Simulation summary

[r²SCAN] MgZn₂Al₃ (Immm, no. 71): shear modulus = 30.1 GPa, Young's modulus = 79.3 GPa, Poisson's ratio = 0.32, crystal density = 3.81 g cm⁻³, bulk modulus of elasticity = 72.6 GPa, universal anisotropy index A^U = 0.74
[r²SCAN] PrZn (Pm-3m): shear modulus = 28.8 GPa, Young's modulus = 73.6 GPa, Poisson's ratio = 0.28, crystal density = 6.76 g cm⁻³, bulk modulus of elasticity = 54.6 GPa, universal anisotropy index A^U = 0.53
[r²SCAN] Ca₃Y₅ (P4/mmm, no. 123): shear modulus = 20.3 GPa, Young's modulus = 49.2 GPa, Poisson's ratio = 0.21, crystal density = 3.18 g cm⁻³, bulk modulus of elasticity = 28.5 GPa, universal anisotropy index A^U = 1.0
[r²SCAN] Ba₂Zn₇F₁₈ (P1̄, no. 2): shear modulus = 31.3 GPa, Young's modulus = 82.9 GPa, Poisson's ratio = 0.33, crystal density = 5.23 g cm⁻³, bulk modulus of elasticity = 78.7 GPa, universal anisotropy index A^U = 0.18
[r²SCAN] Ti₂₀Ga₇Sn₈ (C2/m, no. 12): shear modulus = 71 GPa, Young's modulus = 176 GPa
[r²SCAN] Sr₅InGe₂ (I4/mcm, no. 140): shear modulus = 19.8 GPa, Young's modulus = 48.6 GPa, Poisson's ratio = 0.23, crystal density = 4.10 g cm⁻³, bulk modulus of elasticity = 29.5 GPa, universal anisotropy index A^U = 0.27
[r²SCAN] KCuTe (P6₃/mmc, no. 194): shear modulus = 21 GPa, Young's modulus = 52 GPa
[r²SCAN] Cu₂CrO₅ (C2/c, no. 15): shear modulus = 37 GPa, Young's modulus = 100 GPa
[r2SCAN+U] CuCdO₂ (P2₁/c, no. 14): shear modulus = 50 GPa, Young's modulus = 136 GPa
[r²SCAN] SrMg₆Al₂ (P4/mmm, no. 123): shear modulus = 24.8 GPa, Young's modulus = 61.8 GPa, Poisson's ratio = 0.24, crystal density = 2.18 g cm⁻³, bulk modulus of elasticity = 40.3 GPa, universal anisotropy index A^U = 1.5
[r²SCAN] Zr₂Al₃C₄ (P6₃/mmc, no. 194): shear modulus = 163 GPa, Young's modulus = 384 GPa, Poisson's ratio = 0.18, crystal density = 4.79 g cm⁻³, bulk modulus of elasticity = 200 GPa, universal anisotropy index A^U = 0.04; vs experiment: Zr2Al3C4 (P63mc): shear modulus 152 GPa (ceramic), Young's modulus 362 GPa (ceramic), density 4.73 g/cm³ (ceramic), bulk modulus 195 GPa (ceramic)
[r²SCAN] ZrRuGa (P6̄2m, no. 189): shear modulus = 99.3 GPa, Young's modulus = 252 GPa, Poisson's ratio = 0.27, crystal density = 8.81 g cm⁻³, bulk modulus of elasticity = 180 GPa, universal anisotropy index A^U = 0.22